K3Pu2SbTe6 in C2/m by r2SCAN+rVV10 shifted to the HSE06 gap -> static refractive index n(0) 2.61, high-frequency dielectric constant ε∞ 6.81, n(589 nm) 2.93, optical birefringence (λ → ∞) 0.283, 589 nm birefringence 0.541, photon energy at which the direct absorption coefficient reaches 1 μm⁻¹ 2.15 eV
CsCuGeF6 in C2, no. 5 by r2SCAN shifted to the HSE06 gap -> static refractive index n(0) 1.44, high-frequency dielectric constant ε∞ 2.07, n(589 nm) 1.45, optical birefringence (λ → ∞) 0.015, 589 nm birefringence 0.019, Abbe's number 55
Na5CuO2(OH)2 in Pnma by r2SCAN shifted to the HSE06 gap -> static refractive index n(0) 1.63, high-frequency dielectric constant ε∞ 2.66, n(589 nm) 1.67, optical birefringence (λ → ∞) 0.006, 589 nm birefringence 0.015, Abbe's number 21
Ba3YAs3 in P2_1/c, no. 14 by r2SCAN+rVV10 shifted to the HSE06 gap -> static refractive index n(0) 2.69, high-frequency dielectric constant ε∞ 7.24, n(589 nm) 3.52, optical birefringence (λ → ∞) 0.070, 589 nm birefringence 0.400, photon energy at which the direct absorption coefficient reaches 1 μm⁻¹ 2.05 eV